Calculated properties

[DFT-PBE] rock-salt InN in Fm-3m: unit cell volume (8 atoms) = 104.3 Å³
[DFT-PBEsol] SrZnAsF in P4/nmm: unit cell volume = 149.1 Å³, number of atoms in the cell = 8, volume per atom = 18.64 Å³
[DFT-HSE06] InHfSc2C in P4/mmm, no. 123: unit cell volume = 92.17 Å³, number of formula units Z = 1
[DFT (LDA)] wolframite-type ScNbO4 in P2/c: unit cell volume (Z = 2) = 133.0 Å³
[MACE-MPA-0 (machine-learned potential)] GaIn2PAs2 in P3m1, no. 156: unit cell volume (6 atoms) = 160.3 Å³
[Stillinger-Weber (force field)] Hg3S2Se in R3m, no. 160: unit cell volume (hexagonal axes, 18 atoms) = 469.3 Å³
[DFT-r2SCAN] AgRaSF in P4/nmm, no. 129: unit cell volume = 179.2 Å³, number of formula units Z = 2
[PBE+D3] demicheleite-(Br) (bismuth thiobromide): unit cell volume (12 atoms) = 321.7 Å³
[DFT-r2SCAN] Ag2Pd5Nb in I4/mmm, no. 139: unit cell volume (16 atoms) = 251.0 Å³
[DFT-PBEsol] Sc5Sb4S in I4/m, no. 87: unit cell volume = 458.9 Å³, number of atoms in the cell = 20
[DFT-PBEsol] SnCdHg2S4 in I-4: unit cell volume = 431.7 Å³, number of atoms in the cell = 16
[PBE+D3(BJ)] Mo2SeTe3 in Pm: unit cell volume = 278.2 Å³, number of atoms in the cell = 12
[DFT-PBE] Co3N4 in Fd-3m, no. 227: unit cell volume (56 atoms) = 492.6 Å³
[SevenNet-0 (machine-learned potential)] Ti3Zr2HfN6 in P3m1, no. 156: unit cell volume (12 atoms) = 130.4 Å³
[DFT-r2SCAN] B2 RuSc in Pm-3m, no. 221: unit cell volume = 32.76 Å³, number of formula units Z = 1, volume per atom = 16.38 Å³
[DFT-r2SCAN] LuBaIO6 in P312, no. 149: unit cell volume = 148.8 Å³, number of atoms in the cell = 9